r²SCAN predicts that iron on the bismuth site in tetragonal bismuth oxytelluride (Bi$_2$O$_2$Te) (space group I4/mmm) (1 in 10) has a N(E) within ~0.4 eV of E$_F$ of 0.184 states/eV per atom, a spin polarization P close to the Fermi level of -28.14 %, a net spin magnetic moment per cell of 4.339 μB and a largest on-site spin moment of 3.626 μB.